DFT results

Zn$_{2}$GeP$_{2}$Br$_{2}$ [C2] / PET-OMat-S+D3(BJ) (machine-learned potential) / unit cell volume: 331.2 Å³ / number of formula units Z: 2
Ac$_{5}$Os$_{2}$O$_{12}$ [C2/m] / DFT (r2SCAN) / unit cell volume (Z = 2): 625.5 Å³
RuZr$_{2}$N [Immm] / DFT (PBEsol) / unit cell volume: 125.9 Å³ / number of atoms in the cell: 8 / volume per atom: 15.74 Å³
HOF [P2$_{1}$2$_{1}$2$_{1}$] / optB88-vdW / unit cell volume (Z = 4): 104.9 Å³ / volume per atom: 8.744 Å³